DFT results

Compound & Space group & Functional & Result \\
\hline
orthorhombic ThMn3Al2 & Cmmm & DFT (r2SCAN) & average volume per atom 18.0 Å³ per atom \\
LaMoO4 & I41/a & DFT (r2SCAN) & maximum atom-resolved spin moment 0.762 μ_B \\